First-principles data

Crystal & Symmetry & Theory & Result \\
\hline
ordered Ta0.5Nb0.5As0.5P0.5 & No. 44 & PET-OMAD-S (machine-learned potential) & unit cell volume 130.8 Å³; number of atoms in the cell 8 \\
MgLuIn3Tl3 & P-4m2 & PBEsol & unit cell volume (Z = 1) 197.2 Å³ \\